PBEsol + SOC predicts that SrGaSn (P6_3/mmc, no. 194) has an a-axis resistivity at room temperature of 55 micro-ohm cm and a resistivity parallel to c at room temperature of 57 micro-ohm cm.